First-principles data

Cs2Na2P2Se6 in C2/m, #12; DFT (r2SCAN); r²SCAN energy gap without spin-orbit interaction: 1.77 eV
CaBiO2Br in P2_1/m, #11; DFT (r2SCAN); r²SCAN energy gap without spin-orbit interaction: 3.92 eV
Li2PbGeSe2S2 in C2; DFT (r2SCAN); r²SCAN energy gap without spin-orbit interaction: 2.17 eV
LiSrInO3 in P2_1/m, #11; DFT (r2SCAN); r²SCAN energy gap without spin-orbit interaction: 3.33 eV
RbLiB2Br8 in R-3; DFT (r2SCAN); r²SCAN energy gap without spin-orbit interaction: 5.16 eV
BeCdSn2As4 in I-4, #82; DFT (r2SCAN); r²SCAN energy gap without spin-orbit interaction: 0.51 eV
CsAsCl6 in C2/c; DFT (r2SCAN); r²SCAN energy gap without spin-orbit interaction: 1.62 eV
LiGaS2 (lithium gallium disulfide) in Pna2_1, #33; DFT (r2SCAN); r²SCAN energy gap without spin-orbit interaction: 3.66 eV [expt.: band gap 4.15 eV]
Ba3Sr4Sn4 in Immm, #71; DFT (r2SCAN); r²SCAN energy gap without spin-orbit interaction: 0.23 eV
C11H15ClN2O3S in P-1, #2; DFT (r2SCAN); r²SCAN energy gap without spin-orbit interaction: 3.68 eV
C13H13ClO5 in C2, #5; DFT (r2SCAN); r²SCAN energy gap without spin-orbit interaction: 3.27 eV
Cs2CeMg3Cl12 in R-3m; DFT (r2SCAN); r²SCAN energy gap without spin-orbit interaction: 0.96 eV
PtSn(NH3)4Cl6 in Cmce, #64; DFT (r2SCAN); r²SCAN energy gap without spin-orbit interaction: 2.31 eV
Fr2KLaI6 in Fm-3m; DFT (r2SCAN); r²SCAN energy gap without spin-orbit interaction: 3.79 eV
Rb2ThCl4F2 in C2/m; DFT (r2SCAN); r²SCAN energy gap without spin-orbit interaction: 5.51 eV
K3VTe2Se2 in Fmm2; DFT (r2SCAN); r²SCAN energy gap without spin-orbit interaction: 0.93 eV
LiHgSCl in R3m, #160; DFT (r2SCAN); r²SCAN energy gap without spin-orbit interaction: 0.84 eV
Na2USiO6 in I4_1/acd, #142; DFT (r2SCAN); r²SCAN energy gap without spin-orbit interaction: 2.29 eV
CaCeAg2Br8 in P2/m, #10; DFT (r2SCAN); r²SCAN energy gap without spin-orbit interaction: 0.31 eV
C18H14FNO2 in P-1, #2; DFT (r2SCAN); r²SCAN energy gap without spin-orbit interaction: 2.92 eV
Na2SiO2(OH)2·5H2O in P21; DFT (r2SCAN); r²SCAN energy gap without spin-orbit interaction: 5.49 eV